Task: estimate the hybrid DFT (HSE06) result for monoclinic Li2Rh2GeO6 (C2/m, #12).
Answer: computed minimum direct band gap 3.86 eV and computed band gap with SOC 3.73 eV

Q: What does r²SCAN with HSE06 band edges give for a substitutional Li impurity at the Ca site (Li_Ca) in orthorhombic Ca2SiS4 (Pnma, #62) (site 4a at 0 0 0)?
A: The no-phonon line energy for electron trapping by the defect in charge state 0 is 3.15 eV, the Franck–Condon shift for electron capture at charge 0 is 0.81 eV, the average vibrational quantum for electron capture by a centre of charge 0 is 37 meV, the lower bound to the Huang-Rhys S factor for electron capture at a centre in charge state 0 is 22.0, the classical nonradiative multiphonon (NMP) barrier for electron capture in charge state 0 is 1.70 eV and the PL peak position for radiative electron capture by the 0 charge state is 2.34 eV.

Task: estimate the r²SCAN with HSE06 band edges result for a Ni interstitial defect (Ni_i) in monoclinic YAl3N4 (Cm, #8) (in the growth that favours it most) (remark: further charges may be stable).
Answer: defect formation energy at mid-gap 1.92 eV

Task: estimate the HSE06+D3(BJ) result for monoclinic C12F8N4S2 (C2/m, #12) (remark: doubtful).
Answer: electron band mass 2.28 m_0

Q: What does DFT (r2SCAN) give for ErV2Ga4 (I4/mmm)?
A: The volume-specific absorption cross-section σ_abs/V of a small sphere in H₂O (400–700 nm) is 11 μm²/μm³ and the volume-specific absorption cross-section σ_abs/V of a small sphere in H₂O (700–1350 nm) is 4.0 μm²/μm³.

Q: What does r²SCAN+rVV10 with HSE06 band edges give for interstitial Ga in InGa2As3 (Cc) (in the growth that favours it most) (remark: further charges may be stable)?
A: The defect formation energy at the valence band maximum (q = +3) is 2.16 eV, the defect formation energy at the valence band maximum (q = +2) is 1.96 eV, the defect formation energy at the valence band maximum (q = +1) is 1.96 eV and the defect formation energy at the valence band maximum (q = 0) is 2.96 eV.

Q: What does DFT (r2SCAN) give for orthorhombic SrGdCuSe2S (Cmcm, #63)?
A: The EFG Vzz (Se) is 9.53 ×10²¹ V/m², the asymmetry parameter η of the Se EFG tensor is 0.22, the EFG Vzz (S) is 5.13 ×10²¹ V/m², the asymmetry parameter η of the S EFG tensor is 0.71, the size of the S NMR quadrupolar coupling CQ is 8.60 MHz and the highest NQR transition frequency for S is 4.65 MHz.

Task: estimate the hybrid DFT (HSE06) result for rhombohedral Yb2(C3H2O6)3·6H2O (R32, #155).
Answer: computed minimum direct band gap 4.22 eV

Q: What does DFT (LDA) give for hcp Co (P6_3/mmc, #194) (spins parallel)?
A: The magnetic moment per atom is 1.50 μB/atom.
When Co (P63/mmc) is measured, the saturation moment per atom is 1.72 μB (bulk).

Task: estimate the r²SCAN+U result for monoclinic MgCo3(P2O7)2 (P2_1/c, #14).
Answer: magnetic moment per atom 0.00 μB/atom

Q: What does DFT (r2SCAN) give for tetragonal Sr2Zn4AlGe3 (P-4m2, #115)?
A: The volume is 20.1 Å³/atom.

Task: estimate the r²SCAN+rVV10 result for amorphous SiN0.316 (2.488 g/cc) (remark: a learned potential made the glass).
Answer: tensile modulus 140.767 GPa, average coordination number 3.750, mean bond length 2.136 Å, energy of formation ΔEf -0.217 eV/atom and pressure (p) -1.493 GPa

Task: estimate the r²SCAN with HSE06 band edges result for a Ga monovacancy (V_Ga) in monoclinic SrGa2As2 (P2/m, #10) (site 2m at 0.11 0 0.56, in the growth that favours it most).
Answer: defect formation energy at the valence band maximum (q = -3) 3.31 eV

Q: What does DFT (r2SCAN) give for the orthorhombic NaGaH4 (001) surface (Cmcm, #63) (terminated by H over NaGaH2, from the bulk band edges)?
A: The surface EA is 1.54 eV.

Q: What does DFT (r2SCAN) give for monoclinic CsTeSe3 (P2_1/c, #14)?
A: The density is 4.67 g cm⁻³, the decomposition energy (negative if stable) is -21 meV per atom and the cohesive energy per atom is 2.67 eV/atom.

Q: What does r²SCAN+rVV10 give for the monoclinic Na2Pb3S4 (001) surface (C2/m, #12)?
A: The specific surface energy is 0.33 J m⁻².